First-principles data

triclinic potassium hydrogen selenite in P-1; GGA-PBEsol (remark: doubtful); directionally averaged hole effective mass (harmonic mean) 2.846 mₑ
Pb2AuI7 in P-1; r2SCAN+SOC; directionally averaged hole effective mass (harmonic mean) 1.468 mₑ
trigonal Al3As2Sb in P3m1; DFT-LDA; directionally averaged hole effective mass (harmonic mean) 0.265 mₑ
monoclinic ordered PbSn3Se3.5S0.5 in Cm, biaxial ε_∥ = +2%, (010) plane; rev-vdW-DF2; directionally averaged hole effective mass (harmonic mean) 0.218 mₑ; strain energy per atom 3.189 meV/atom; half-trace of the in-plane stress tensor (compression negative) 0.919 GPa
hexagonal GaLiC in P6_3/mmc; GGA-PBEsol; directionally averaged hole effective mass (harmonic mean) 0.354 mₑ; arithmetic mean of the Voigt and Reuss shear moduli 47.64 GPa; Young's modulus (Voigt–Reuss–Hill average) 119.1 GPa; C11 281.3 GPa; C12 147.5 GPa
Bi2SO5 in P1, at 7.5 GPa; mBJ; directionally averaged hole effective mass (harmonic mean) 1.721 mₑ
monoclinic BiLuSr2O6 in C2/m; AM05 (remark: doubtful); directionally averaged hole effective mass (harmonic mean) 1.504 mₑ
orthorhombic ordered Cd0.25Zn0.75S0.5Se0.5 in Pmm2; GGA-PBEsol; directionally averaged hole effective mass (harmonic mean) 0.282 mₑ; arithmetic mean of the Voigt and Reuss shear moduli 26.29 GPa; Young's modulus (Voigt–Reuss–Hill average) 69.80 GPa; Poisson's ratio (Voigt–Reuss–Hill average) 0.327; aggregate compressional wave velocity V_P 4.527 km s⁻¹
trigonal MnScCsCl6 in P312; r2SCAN meta-GGA (remark: doubtful); directionally averaged hole effective mass (harmonic mean) 6.339 mₑ
MgZnSn2P4O16 in C2/m; GGA-PBEsol; directionally averaged hole effective mass (harmonic mean) 1.927 mₑ
trigonal Hf3S5Te in P31m, two-dimensional crystal, layer count 1; r2SCAN+D3(BJ); directionally averaged hole effective mass (harmonic mean) 0.275 mₑ
tetragonal ordered PbSe0.25S0.25Te0.5 in I-4; GGA-PBEsol (remark: doubtful); directionally averaged hole effective mass (harmonic mean) 0.498 mₑ